DFT results

Within SevenNet-l3i5 (machine-learned potential), Mg<sub>2</sub>SnPI<sub>3</sub> (space group P4/mmm, tetragonal) is found to have a volume of the unit cell (Z = 1) of 209.0 Å³.
KZnRhSe3 (space group R3m) was studied in HSE06, where its volume of the unit cell (hexagonal axes) equals 410.9 Å³ and its number of atoms in the cell equals 18.